Task: estimate the r²SCAN+rVV10 result for a neutral S vacancy defect in AgInSeS (No. 9) (S-rich growth conditions).
Answer: defect formation energy without geometry optimisation 3.28 eV and total magnetic moment change ΔM 0.0 μB

Q: What does r²SCAN give for a neutral O vacancy in Ti4C3O (Cmmm) (O-rich)?
A: The defect formation energy without geometry optimisation is 5.32 eV and the total magnetic moment change ΔM is 0.0 μB.

Q: What does r²SCAN give for a neutral Ge vacancy defect in tetragonal Nb<sub>5</sub>Ge<sub>3</sub> (Wyckoff site 8h, x = 0.37, y = 0.87, z = 0, germanium-rich growth)?
A: The defect formation energy without geometry optimisation is 2.62 eV and the total magnetic moment change ΔM is 0.0 μB.

Q: What does r²SCAN give for a neutral Zn vacancy in ZnAl2S4 (Fd-3m) (Zn-rich)?
A: The defect formation energy without geometry optimisation is 4.63 eV and the total magnetic moment change ΔM is 2 μB.

Task: estimate the r²SCAN+rVV10 result for a neutral S vacancy in PtS2 (R-3m) (S-rich).
Answer: defect formation energy without geometry optimisation 2.24 eV and total magnetic moment change ΔM 0.0 μB

Q: What does r²SCAN+U give for a neutral O vacancy defect in Ca<sub>3</sub>Fe<sub>2</sub>O<sub>7</sub> (No. 36) (4a site (0, 0.31, 0.54), O-rich conditions)?
A: The defect formation energy without geometry optimisation is 2.13 eV and the total magnetic moment change ΔM is 2 μB.

Q: What does r²SCAN give for a neutral Ca vacancy defect in calcium triphosphide (No. 2) (Ca-rich growth conditions)?
A: The defect formation energy without geometry optimisation is 4.36 eV and the total magnetic moment change ΔM is 0.0 μB.

Q: What does r²SCAN give for a neutral Sr vacancy in Sr2Pt2In (C2/c) (Sr-rich)?
A: The defect formation energy without geometry optimisation is 2.91 eV and the total magnetic moment change ΔM is 0.0 μB.

Task: estimate the r²SCAN result for a neutral O vacancy defect in calcium selenate (No. 64) (8f site at (0, 0.04, 0.79), O-rich conditions).
Answer: defect formation energy without geometry optimisation 1.97 eV and total magnetic moment change ΔM 0.0 μB

Q: What does r²SCAN give for a neutral Ag vacancy in chalcopyrite AgGaSe2 (I-42d) (Ag-rich)?
A: The defect formation energy without geometry optimisation is 0.97 eV.

Task: estimate the r²SCAN result for a neutral F vacancy in LaSF (P4/nmm) (F-rich).
Answer: defect formation energy without geometry optimisation 6.38 eV

Task: estimate the r²SCAN result for a neutral N vacancy defect in orthorhombic tantalum(V) nitride (8f site at (0, 0.31, 0.07), N-rich conditions).
Answer: defect formation energy without geometry optimisation 3.42 eV

Q: What does r²SCAN give for a neutral Mo vacancy defect in TiMoC<sub>2</sub> (No. 160) (Mo-rich growth conditions)?
A: The defect formation energy without geometry optimisation is 8.29 eV and the total magnetic moment change ΔM is 0.0 μB.

Task: estimate the r²SCAN result for a neutral Ru vacancy defect in ZrRuSb (No. 216) (Ru-rich growth conditions).
Answer: defect formation energy without geometry optimisation 0.74 eV and total magnetic moment change ΔM 0.0 μB

Q: What does r²SCAN give for a neutral single vacancy in fcc copper (Cu-rich growth conditions)?
A: The defect formation energy without geometry optimisation is 1.19 eV and the total magnetic moment change ΔM is 0.0 μB.

Task: estimate the r²SCAN+rVV10 result for a neutral Te vacancy defect in Mg<sub>3</sub>CdTe<sub>4</sub> (No. 215) (Te-rich growth conditions).
Answer: defect formation energy without geometry optimisation 4.31 eV and total magnetic moment change ΔM 0.0 μB